Simulation summary

HfTa2WO10 in P4mm was studied in r2SCAN+rVV10, where its conventional cell volume (14 atoms) equals 199.0 Å³.

Within r2SCAN meta-GGA, Ge3Si7 in Imm2 is found to have a conventional cell volume of 416.8 Å³ and a number of formula units Z of 2.

CsFeGaF6 in P312 was studied in PET-OMat-S (machine-learned potential), where its conventional cell volume (Z = 1) equals 169.1 Å³.

MgCdZn2Te4 in I-4 was studied in r2SCAN+rVV10, where its conventional cell volume equals 494.7 Å³, its number of formula units Z equals 2 and its volume per atom equals 30.92 Å³.